Calculated properties

DFT-r2SCAN run on Cs2Rh2AuBi2 (I4/mmm) finished: calculated E_gap = 0.00 eV
GW (G0W0 from PBE) run on AlBN2 (R3m), -3% biaxial strain in the (11-20) plane, other dimensions held finished: calculated E_gap = 4.57 eV
r2SCANh run on ordered LiRhSe1.5S0.5 (P3m1) finished: calculated E_gap = 1.49 eV
DFT-HSE06 run on MoKrCl3 (P63/mmc) finished: calculated E_gap = 3.06 eV
DFT-HSE06 run on TaNaTeS (R3m) finished: calculated E_gap = 0.83 eV
HSEsol run on Cs2NaAgBr6 (I4/mmm) finished: calculated E_gap = 0.92 eV
DFT-HSE06 run on HgK4As2 (R-3m) finished: calculated E_gap = 1.36 eV
DFT-r2SCAN run on alpha-BiLi finished: calculated E_gap = 0.00 eV [lab value: band gap 0 eV (α, L1_0, a metal, no gap)]